compound & space group & case & method & result \\
\hline
AlBN2 & R3m & -0.8% uniaxial strain along [0001] & PBEsol on HSE06 bands + spin-orbit coupling & orientation-averaged electron mobility at 300 K 258.9 cm²/Vs; μn (∥ stress, 300 K) 342.7 cm²/Vs; average μe perpendicular to the stress direction at T = 300 K 217.1 cm²/Vs; hole mobility at 300 K averaged over x, y and z 39.08 cm²/Vs; hole mobility along the stress direction at 300 K 11.78 cm²/Vs; 300 K mobility of holes averaged over directions perpendicular to the stress 52.73 cm²/Vs \\
Cs2NaGaF6 & R-3m & - & r2SCAN shifted to the HSE06 gap & static index of refraction (electronic only) 1.49; high-frequency dielectric constant 2.21; refractive index at a wavelength of 589 nm 1.49; long-wavelength refractive-index anisotropy 0.001; birefringence at 589 nm 0.001; constringence 94 \\
ScNbO4 & Pnc2, #30 & - & r2SCAN meta-GGA & lowest ω_opt(Γ) (< 0 if imaginary) 153.9 1/cm; lattice thermal conductivity (κxx + κyy + κzz)/3 at 300 K 7.721 W/m-K; directionally averaged lattice thermal conductivity at 300 K without isotope scattering 7.724 W/m-K \\
Ag2SeI4 & I4/m & - & WC & calculated minimum vertical band gap 1.409 eV \\